Sc$_3$Pt$_4$In (R$\bar{3}$m) was studied in DFT (r2SCAN), where its bandwidth of hyperbolic dispersion equals 0.00 eV and its average interband contribution to Im(ε) in the 800–2500 nm range equals 38.
ordered Mg$_{0.125}$Zn$_{0.875}$O (P3m1) was studied in DFT (r2SCAN), where its largest longitudinal component of the piezoelectric stress tensor in any direction equals 1.31 C/m2, its longitudinal piezoelectric d constant maximised over direction equals 12.4 pC/N, its largest shear piezoelectric strain coefficient equals 17.0 pC/N, its magnitude of d$_h$ equals 0.4 pC/N, its maximum longitudinal piezoelectric voltage coefficient equals 119 mV m/N and its maximum thickness-mode electromechanical coupling coefficient k_t² equals 9.1 %.
Within DFT (r2SCAN), In3Te2 (R-3m) is found to have a calculated density of 6.44 g/cc, an energy above the convex hull of competing phases of 39 meV/atom, a cohesive energy (E$_{coh}$) of 2.69 eV per atom and a total density of states (TDOS) at E$_F$ of 0.34 per eV per atom.
Within hybrid DFT (HSE06), the lanthanum–yttrium complex (LaHf–YZr) in ordered Hf$_{0.5}$Zr$_{0.5}$O$_2$ (Pc) (alloy in an ordered configuration) (remark: the host may rearrange around La_Hf(+1)) is found to have a pairing energy (La$_\text{Hf}^{+1}$ + Y$_\text{Zr}^{-1}$ → (La$_\text{Hf}$–Y$_\text{Zr}$)$^{0}$, positive = bound) of 0.72 eV.
Within r2SCAN+rVV10, a NiAl(110) [Pm$\bar{3}$m]/Hf(10$\bar{1}$1) [P6$_3$/mmc] stack is found to have an interfacial work of separation of 3.74 J/m², a minimum atom–atom distance between film and substrate of 2.47 Å and a contact potential difference Φ(film) − Φ(substrate) of 0.91 eV.
Within r2SCAN+rVV10, ZnTiO$_3$(0001) covered by CuZn(110) (remark: this method failed a lab check: a work of adhesion's change between two substrates) is found to have an interfacial work of separation of 1.02 J/m², a work of adhesion W$_{ad}$ (at most 2γ_metal) of 1.02 J/m² and a Young's contact angle of 112 deg.
Ta2Nb2Mo3 (R-3m) was studied in DFT (r2SCAN), where its electronic DOS at the Fermi energy equals 0.80 per eV per atom.
AgAlSiS4 (I-4) was studied in DFT (r2SCAN) (remark: signs depend on the cell's orientation), where its bare electronic contribution to r$_{41}$ equals 1.28 pm/V, its bare electronic contribution to r$_{63}$ equals 1.27 pm/V, its bare electronic contribution to r$_{13}$ equals -0.75 pm/V and its bare electronic contribution to r$_{51}$ equals -0.76 pm/V.
Within r2SCAN+rVV10, SbAs$_3$Se$_6$(10$\bar{1}$) surface (P2$_1$/m) (Se termination above Sb, Se and AsSe, from the bulk band edges) is found to have an E$_{vac}$ − E$_{CBM}$ of 4.4 eV.
Within DFT (r2SCAN), Mg$_2$Cu$_7$Al$_{12}$ (P$\bar{6}$) is found to have a Cu 3d PDOS at E$_F$ (states/eV/Cu atom) of 0.063 and an Al 3p PDOS at E$_F$ (states/eV/Al atom) of 0.23.
Within DFT (r2SCAN), MgIn$_6$Sn$_2$ (P$\bar{3}$m1) is found to have a plasma frequency of 5.61 eV, a v$_F$,rms of 9.57 ×10⁵ m/s, a product of electrical resistivity ρ and carrier mean free path λ of 16.6 ×10⁻¹⁶ Ω m², a lowest plasma frequency ω$_p$ of 3.63 eV, a largest principal value of ω$_p$ of 6.38 eV and a ρλ product along the best axis of 13.4 ×10⁻¹⁶ Ω m².
CaCoGa3 (Pnma) was studied in DFT (r2SCAN), where its mean Ca Bader volume equals 14.2 Å^3, its mean Co Bader volume equals 15.1 Å^3 and its mean Ga Bader volume equals 19.6 Å^3.
Within hybrid DFT (HSE06), LiRhF$_6$(01$\bar{1}$2) surface (R$\bar{3}$) (F termination above 2 F, from the bulk band edges) is found to have an E$_{vac}$ − E$_{CBM}$ of 8.2 eV.
Ac$_2$SbH$_3$ (C2/m) was studied in DFT (r2SCAN), where its nearest-neighbour spacing d(H–H) equals 2.34 Å, its first-neighbor distance r(Ac–H) equals 2.43 Å and its first-neighbor distance r(Ac–Sb) equals 3.38 Å.
Within DFT (r2SCAN), Ce$_3$Ga$_3$Ge$_2$O$_{10}$S$_3$ (P$\bar{6}$2c) is found to have a volume of 16 Å³/atom.
Within DFT (r2SCAN), HoAsSe (Pnma) is found to have an interband ε$_2$ at 3 eV of 6.1 and an interband ε$_2$ at 5 eV of 10.
Within LAK, CuSiAsS (R3m) is found to have a hole effective mass m$_h$* harmonically averaged over directions of 0.452 m0 and a median optical transition energy E$_{med}$ of 4.524 eV.
Within DFT (r2SCAN), Ti2FePd (P4/mmm) is found to have a main component V$_{zz}$ of the EFG tensor at Ti of 0.16 ×10²¹ V/m², an electric field gradient asymmetry η at the titanium nucleus of 0.00, an abs(C$_Q$) for Ti of 0.937 MHz, a Ti NQR frequency ν$_{NQR}$ (highest line) of 0.201 MHz, a main component V$_{zz}$ of the EFG tensor at Fe of 1.79 ×10²¹ V/m² and an electric field gradient asymmetry η at the iron nucleus of 0.00.
Within r2SCAN+rVV10 and r2SCAN, CsPrS$_2$ (R$\bar{3}$m) is found to have a Fröhlich coupling constant α for electrons of 2.03, an E$_b$ (electron polaron) of 68 meV, a polaron effective mass m*$_p$ (electron) of 0.78 m0, a Fröhlich coupling constant α for holes of 2.65, a hole polaron binding energy of 88 meV and a hole polaron effective mass of 1.7 m0.
Sr$_3$Ni$_4$Ge$_4$ (I$\bar{4}$3m) was studied in DFT (r2SCAN), where its incompressibility equals 84 GPa.
Within r2SCAN+rVV10, WMo$_2$Se$_6$ (P$\bar{6}$m2) is found to have a bandgap pressure coefficient α$_P$ of -92.5 meV/GPa, a calculated V(dE_g/dV) of 3.20 eV, a calculated volume deformation potential of the minimum direct band gap of -1.21 eV and a bulk modulus under hydrostatic loading of 34.6 GPa.
Within DFT (r2SCAN), Pt$_5$GeSb (P4/mmm) is found to have a 5s orbital population per Sb atom (occupied states) of 1.7, a centre of gravity of the occupied Sb 5s states with respect to the Fermi energy of -10.50 eV, a 5p orbital population per Sb atom (occupied states) of 3.1 and a centre of gravity of the occupied Sb 5p states with respect to the Fermi energy of -5.84 eV.
Rb2CoBr2F2 (C2/m) was studied in r2SCAN+U+rVV10 shifted to the HSE06 gap, where its direct-transition absorption onset at α = 1 × 10⁴ cm⁻¹ equals 5.26 eV, its calculated onset–gap separation (E$_{onset}$ − E$_{gap}$) equals 0.55 eV, its direct-transition absorption onset at α = 10 × 10⁴ cm⁻¹ equals 5.92 eV, its direct optical absorption coefficient α at λ = 589 nm equals 0.00 per μm and its η$_{max}$ of an ideal 0.5 μm thick solar cell (direct transitions only) equals 0.0 %.
Within DFT (r2SCAN), CaAu$_2$O$_4$ (I4$_1$/a) is found to have a m$_e$* of 2.50 m0.
Within r2SCAN+rVV10 with HSE06 band edges, interstitial H in Ba2Sr3As4 (P21/c) (in the growth that favours it most) (remark: further charges may be stable) is found to have a formation energy E$_f$ of the defect with charge +1 for a Fermi level at the top of the valence band of 0.26 eV and a formation energy E$_f$ of the defect with charge -1 for a Fermi level at the top of the valence band of 1.38 eV.
Within r2SCAN+rVV10, amorphous Zn46In20Ga17Si17 oxide (remark: a learned potential made the glass; this method failed its lab check; its conductivities tend to be low) is found to have an Allen-Feldman thermal conductivity at 600 K of 0.747 W/mK.
The carbon–vacancy complex (CSi–VSi) in β-Si$_3$N$_4$ was studied in hybrid DFT (HSE06) (remark: C_Si–v_Si(+2) can rearrange into a lower defect; the host may rearrange around C_Si–v_Si(+2); C_Si–v_Si can rearrange into a lower defect; v_Si can rearrange into a lower defect), where its pairing energy (C$_\text{Si}^{+1}$ + Va$_\text{Si}^{0}$ + h⁺ → (C$_\text{Si}$–Va$_\text{Si}$)$^{+2}$, positive = bound) equals 2.90 eV.
Within DFT (r2SCAN), NiRhSi$_4$ (R$\bar{3}$m) is found to have a second-order elastic constant C$_{11}$ of 246 GPa, a second-order elastic constant C$_{12}$ of 132 GPa, a second-order elastic constant C$_{13}$ of 129 GPa, a second-order elastic constant C$_{33}$ of 274 GPa, a second-order elastic constant C$_{44}$ of 51.2 GPa and a second-order elastic constant C$_{14}$ of -25.4 GPa.
Within DFT (r2SCAN), monoclinic Y2MnC2 (C2/m) is found to have a product of resistivity and electron mean free path along the least favourable axis of 55.1 ×10⁻¹⁶ Ω m².
amorphous Ge26Se38Te36 was studied in r2SCAN+rVV10 (remark: a learned potential made the glass; its conductivities tend to be high), where its 300 K min. thermal conductivity (Cahill-Pohl) equals 0.24 W/mK, its Cahill-Pohl minimum thermal conductivity at high temperature equals 0.25 W/mK, its longitudinal acoustic velocity equals 2.18 km s⁻¹ and its shear wave velocity equals 1.20 km s⁻¹.
Within DFT (r2SCAN), Tb$_2$Au$_2$Sn (P4/mbm) is found to have a formation energy per atom of -0.9 eV per atom.
An ultrathin sheet of TeAsI (P2$_1$/m) (1 ML) was studied in MACE-MPA-0+D3(BJ) (machine-learned potential), where its energy of cleavage equals 0.4 J/m².